Simulation summary

| crystal | symmetry | case | theory | remark | result | observed |
|---|---|---|---|---|---|---|
| monoclinic Sn₃MoHfSe₁₀ | No. 8 | - | vdW-DF-cx | doubtful: it includes the strain energy of another functional's geometry | enthalpy of formation -0.53 eV/atom | - |
| tetragonal SiS2 | I-42d | at 3 GPa | DFT-LDA | - | computed bandgap 2.60 eV | - |
| tetragonal OsIr₂O₆ | No. 136 | - | r2SCAN meta-GGA | - | net magnetic moment μ 0.00 μB per atom | - |
| tetragonal PdNiRu₂P₂ | No. 115 | - | vdW-DF-C09 | doubtful | near-Fermi-level density of states (DOS, window half-width ≈ 0.4 eV) 0.537 states/eV per atom | - |
| NaS2 | I-42d | - | r2SCAN meta-GGA | - | enthalpy of formation -0.71 eV/atom | formation enthalpy -0.716 eV/atom |
| high-temperature clinoenstatite (MgSiO3) | C2/c | - | DD-r2SCANH | - | computed bandgap 8.88 eV | MgSiO3 (enstatite, Pbca): band gap 8.8 eV (300 K, normal-incidence specular reflectance) |
| KCaAl2F9 | C2221 | - | r2SCAN meta-GGA | - | computed bandgap 8.35 eV | - |
| monoclinic RhMnCs₂S₄ | No. 15 | - | r2SCAN+rVV10 | - | avg. Bader vol. (Cs) 36.0 Å^3; avg. Bader vol. (Mn) 11.0 Å^3; avg. Bader vol. (Rh) 18.1 Å^3; avg. Bader vol. (S) 30.3 Å^3 | - |
| rhombohedral PbNa₂GeCl₆ | No. 146 | - | PET-OMAD-S (machine-learned potential) | - | elastic constant C44 8.46 GPa; largest normal-mode wavenumber at the simulation cell's Brillouin-zone center 240.0 1/cm; ν (Hill average) 0.330; longitudinal wave speed cL in a polycrystal 2.764 km s⁻¹; transverse acoustic velocity vT in polycrystalline form 1.393 km s⁻¹; ΘD (elastic) 155.1 K | - |
| tetragonal SnHg₂Se₄ | No. 82 | - | r2SCAN+rVV10 | - | G 15.8 GPa; tensile modulus 41.2 GPa; Poisson ratio (ν) 0.31; density ρ 7.05 g/cm3; bulk modulus (K) 35.0 GPa; universal anisotropy index A^U 1.3 | density 7.03 g/cm³ (thiogallate (defect chalcopyrite), directly measured density) |
| orthorhombic Ir₅MgSc₆ | No. 71 | - | r2SCAN meta-GGA | - | enthalpy of formation -0.96 eV/atom | - |
| monoclinic CaSr₃Br₆Cl₂ | No. 12 | - | r2SCAN+rVV10 | - | effective hole mass along a direction tilted 10° from the normal to the a–b plane 1.1 mₑ; effective mass of holes in the b direction 5.6 mₑ; hole band mass in a direction inclined at 10° to [100] 8.1 mₑ | - |